First-principles data

Compound & Space group & System & Theory & Remark & Result \\
\hline
ordered Rb$_2$Te$_{0.8}$Se$_{0.2}$ & I4/m & - & r²SCAN+rVV10 & - & per-atom electron population of the occupied Rb(4p) states 6.0; DOS-weighted average of E − E$_{VBM}$ over occupied Rb 4p states -10.85 eV; per-atom electron population of the occupied Te(5s) states 1.8; DOS-weighted average of E − E$_{VBM}$ over occupied Te 5s states -8.59 eV; per-atom electron population of the occupied Te(5p) states 5.4; DOS-weighted average of E − E$_{VBM}$ over occupied Te 5p states -0.24 eV \\
C10H4O4Pb & P-1 & (100) surface, ending in PbO (out of PbCO3) over half a plane of H, C, O, CO2 (out of PbCO3) and 2 C, from the bulk band edges & DFT-HSE06 & - & surface ionization potential (IP) 6.36 eV \\
PbFCl-type CaBrF & P4/nmm & - & r²SCAN+rVV10 & - & ab-plane hole mass 4.5 m0; m*$_h$,∥c 2.8 m0 \\
ordered CaRh$_2$Sb$_{0.5}$As$_{1.5}$ & P-4m2 & - & DFT-r2SCAN & - & N(E$_F$) 0.49 per eV per atom \\
V$_3$Mo & P4/mmm & - & WC & - & density of states within about 0.2 eV of the Fermi energy 1.433 states/eV per atom; average electron speed at the Fermi level 3.799 10⁵ m/s \\
stannic fluoride & I4$_1$/amd & - & DFT-r2SCAN & - & band gap pressure coefficient 37.0 meV/GPa; theoretical slope of E$_g$ versus the natural logarithm of volume -2.45 eV; theoretical direct-gap volume deformation potential a$_V$ -2.45 eV; B 66.2 GPa \\
Ca$_6$AgAl$_2$ & Immm & - & DFT-r2SCAN & - & Drude plasma frequency 2.21 eV; √⟨v_F²⟩ 2.65 ×10⁵ m/s; ρ$_0$ × λ 30.4 ×10⁻¹⁶ Ω m²; min. plasma freq. 1.70 eV; Drude plasma energy (maximum over directions) 2.61 eV; best-axis ρλ 24.0 ×10⁻¹⁶ Ω m² \\
NaGe$_2$N$_3$ & Cmc2$_1$ & negative charge carriers (e⁻) & r²SCAN + spin-orbit coupling & - & Seebeck coefficient S at T = 900 K and doping concentration 1e+18 cm⁻³ -476 μV/K; Seebeck coefficient S at T = 900 K and doping concentration 1e+19 cm⁻³ -281 μV/K; Seebeck coefficient S at T = 900 K and doping concentration 1e+20 cm⁻³ -114 μV/K \\
C17H14F3N3O2S & P-1 & - & r²SCAN+rVV10 & - & average QTAIM atomic volume of C 10.1 Å^3; average QTAIM atomic volume of H 5.8 Å^3; average QTAIM atomic volume of O 18.4 Å^3; average QTAIM atomic volume of N 13.7 Å^3; average QTAIM atomic volume of S 5.6 Å^3; average QTAIM atomic volume of F 15.2 Å^3 \\
glassy SiSnInZnO$_x$ (Si:Sn:In:Zn = 29:29:26:16) & - & - & r²SCAN with HSE06's shift & a learned potential made the glass & real part of the refractive index at 633 nm 1.887 \\
FeB & Cmcm & B migration by the interstitial mechanism, path: the easiest & r²SCAN on a learned potential's paths & - & barrier height for migration 1.28 eV \\
ZnIn$_3$As$_3$Te & Cm & - & r²SCAN+rVV10 & - & theoretical electronic band gap 0.46 eV \\
CsTlCaF$_6$ & Imma & - & DFT-r2SCAN & - & energy above the convex hull 62 meV atom⁻¹; cohesive energy per atom 4.08 eV/atom; volumetric mass density 4.30 g/cm^3; E$_{form}$ (SOC) -2.944 eV/atom \\
AuGe$_2$S$_2$ & C2/m & negative charge carriers (e⁻) & r²SCAN + spin-orbit coupling & The undoped crystal's own electrons and holes change the coefficient by 10 μV/K or more up to 10²¹ per cm³ at 300 K, up to 10²¹ at 600 K and up to 10²¹ at 900 K, and the second set's often at heavier doping and lower temperature too. Those values, of which some even have their sign reversed, hang on the overlap, and on giving electrons and holes the same relaxation time. r2SCAN can close a real gap. HSE06 gives these bands no gap & Seebeck coefficient S at T = 900 K and doping concentration 1e+18 cm⁻³ 26 μV/K; Seebeck coefficient S at T = 900 K and doping concentration 1e+19 cm⁻³ 26 μV/K; Seebeck coefficient S at T = 900 K and doping concentration 1e+20 cm⁻³ 25 μV/K; Seebeck coefficient S at T = 900 K and doping concentration 1e+21 cm⁻³ 15 μV/K \\
rhombohedral copper scandium oxide & - & 300 K & DFT-r2SCAN & - & median mean free path of heat carriers 86 nm; median phonon group velocity (heat-carrying modes) 3.9 km/s; κ-weighted median phonon relaxation time 25 ps \\
Mn$_3$Co$_4$Al & I4/mmm & - & r²SCAN+DMFT at 600 K with a fixed double counting & - & magnetic-ion PDOS normalized to the total DOS at the poorer DMFT gap edge (0 when the gap is absent or determined by a wide band) 0.00 % \\
CeZrMoO$_6$ & P4$_2$nm & - & DFT-HSE06 & - & max abs(m) in Mo atomic spheres 1.07 Bohr magnetons; max abs(m) in Ce atomic spheres 0.13 Bohr magnetons \\
ScTi4In5 & P4/mmm & (101) surface, 11.9 Å film & optPBE-vdW & doubtful & density of states within about 0.2 eV of the Fermi energy 0.910 states/eV per atom; spin polarisation in the vicinity of the Fermi level 18.83 %; maximum local spin moment 1.053 Bohr magnetons \\
Tl$_2$AgBaBr$_5$ & Cmc2$_1$ & - & r²SCAN+rVV10 & - & principal EFG component V$_{zz}$ at the Ag site 5.90 ×10²¹ V/m²; Ag quadrupolar asymmetry parameter η$_Q$ 0.05; principal EFG component V$_{zz}$ at the Ba site 4.55 ×10²¹ V/m²; Ba quadrupolar asymmetry parameter η$_Q$ 0.43; modulus of the barium nuclear quadrupole coupling e²Qq/h 26.0 MHz; highest Ba NQR frequency 13.4 MHz \\
amorphous HfO2 & - & interstitial Zn & DFT-HSE06 & this method failed its lab check; a learned potential made the glass & site-to-site spread (1σ) of the (+2/+1) transition level above the valence band maximum 0.24 eV; site-to-site spread (1σ) of the (+1/0) transition level above the valence band maximum 0.14 eV; site-to-site spread (1σ) of the (+2/0) transition level above the valence band maximum 0.18 eV \\
CdHfN$_2$ & I-42d & - & DD-RSH-CAM & - & theoretical electronic band gap 2.75 eV \\
Ti4GeSi7 & I212121 & - & DFT-r2SCAN & - & percent a-axis strain at 1% volumetric strain 0.41; Δb/b (%) per 1% ΔV/V 0.24; axial strain ε$_c$ (%) at a volume strain of 1% 0.35 \\
CaMg$_4$In$_5$ & P4/mmm & - & DFT-r2SCAN & - & ε$_2$^inter(0.5 eV) 102; ε$_2$^inter(0.75 eV) 74; ε$_2$^inter(1 eV) 41; ε$_2$^inter(1.25 eV) 23; ε$_2$^inter(1.5 eV) 14; ε$_2$^inter(2 eV) 16 \\
Cd$_2$FeI$_6$ & C2/m & - & r²SCAN+U+rVV10 shifted to the HSE06 gap & - & refractive index at 589 nm at 5° to the c axis 2.30; n(589 nm) nearly ⊥ bc 2.37; b-axis refractive index at 589 nm 2.39 \\
SrCd$_3$In$_6$O$_{12}$Te & R3m & - & DFT-PBEsol & doubtful & m$_h$* (harmonic average over directions) 5.218 m0 \\
As$_2$SeS$_2$ & P2$_1$/c & - & r²SCAN+rVV10 & - & one-dimensional r.m.s. amplitude of vibration of arsenic atoms at 298 K 0.125 angstrom; one-dimensional r.m.s. amplitude of vibration of selenium atoms at 298 K 0.129 angstrom; one-dimensional r.m.s. amplitude of vibration of sulfur atoms at 298 K 0.137 angstrom \\
potassium cuprate(III) & Cmcm & positive charge carriers (holes) & HSE06 + spin-orbit coupling & - & Seebeck coefficient S at T = 600 K and doping concentration 1e+18 cm⁻³ 806 μV/K; Seebeck coefficient S at T = 600 K and doping concentration 1e+19 cm⁻³ 608 μV/K; Seebeck coefficient S at T = 600 K and doping concentration 1e+20 cm⁻³ 410 μV/K; Seebeck coefficient S at T = 600 K and doping concentration 1e+21 cm⁻³ 216 μV/K \\
FeThF$_6$ & I4/mmm & - & r²SCAN+U & - & VB effective density of states at room temperature 1.5e+21 cm⁻³; splitting between the highest spin-up and highest spin-down valence states 1.89 eV \\
SrCa$_2$I$_6$ & C2/m & - & r²SCAN+rVV10 & - & atomic volume 42.1 A^3/atom \\
NbPdP & Pnma & - & DFT-r2SCAN & - & principal EFG component V$_{zz}$ at the Nb site -3.29 ×10²¹ V/m²; Nb quadrupolar asymmetry parameter η$_Q$ 0.34; modulus of the niobium nuclear quadrupole coupling e²Qq/h 25.4 MHz; highest Nb NQR frequency 4.20 MHz; principal EFG component V$_{zz}$ at the P site 2.87 ×10²¹ V/m²; P quadrupolar asymmetry parameter η$_Q$ 0.17 \\
Ni$_2$AlO$_4$ & Imma & - & r²SCAN+U & has imaginary modes; without LO-TO splitting & highest phonon wavenumber at q = 0 (without LO–TO splitting) 709 cm^-1 \\
AgInGeTe4 & I-4 & - & HSE06 + spin-orbit coupling & - & undoped thermopower S at 600 K with relaxation time inversely proportional to the DOS 258 μV/K; undoped thermopower S at 900 K with relaxation time inversely proportional to the DOS 225 μV/K \\